Calculated properties

Al₅In₃N₈ (space group #8) was studied in PBE, where its cell volume equals 398.7 Å³, its number of formula units Z equals 2 and its volume per atom equals 12.46 Å³.

Within CHGNet 0.3.0 (machine-learned potential), HfZrO4 (space group P-4m2) is found to have a conventional cell volume of 69.08 Å³, a number of atoms in the cell of 6 and a volume per atom of 11.51 Å³.

Ba2VSe3S (space group P21) was studied in PBEsol, where its unit-cell volume equals 395.6 Å³ and its number of formula units Z equals 2.

Within r2SCAN+rVV10, PbHg₂Br₂ (space group #62) is found to have a cell volume V of 606.6 Å³ and a number of formula units Z of 4.

Within r2SCAN+rVV10, AgBiS₂ (space group #123) is found to have a volume of the conventional unit cell (Z = 1) of 87.64 Å³.

PtPdSnSi (space group #26) was studied in RPBE, where its unit-cell volume (8 atoms) equals 147.7 Å³.

NaHg₂F₇ (space group #1) was studied in r2SCAN, where its cell volume (Z = 2) equals 280.0 Å³.

Within r2SCAN, Zn2TiNbO6 (space group R-3) is found to have a volume of the unit cell (hexagonal axes, Z = 6) of 769.2 Å³.

Within PET-MAD-S 1.6+D3(BJ) (machine-learned potential), C₁₂H₄P₂Se₂ (space group #2) is found to have a unit cell volume (40 atoms) of 569.6 Å³ and a volume per atom of 14.24 Å³.

Ti3Mo2Ge3C8 (space group P3m1) was studied in PBEsol, where its unit-cell volume (Z = 1) equals 199.8 Å³.

HfZrTiN3 (space group Imm2) was studied in PET-OMat-S (machine-learned potential), where its cell volume equals 134.8 Å³, its number of atoms in the cell equals 12 and its volume per atom equals 11.23 Å³.

Within PBEsol, Ti₃V₃C₄ (space group #156) is found to have a unit cell volume of 110.9 Å³, a number of formula units Z of 1 and a volume per atom of 11.09 Å³.

Al₃In₃P₂N₃Sb (space group #25) was studied in PBEsol, where its conventional cell volume equals 218.2 Å³, its number of formula units Z equals 1 and its volume per atom equals 18.19 Å³.

TlAlP₂ (space group #160) was studied in MACE-MPA-0 (machine-learned potential), where its cell volume (hexagonal axes, 12 atoms) equals 287.4 Å³ and its volume per atom equals 23.95 Å³.

Ba₃Mn₂Fe₂O₈ (space group #1) was studied in r2SCAN, where its cell volume V (Z = 1) equals 258.4 Å³ and its volume per atom equals 17.23 Å³.

CoPt₄Zn (space group #123) was studied in HSE06, where its unit-cell volume (Z = 1) equals 87.01 Å³.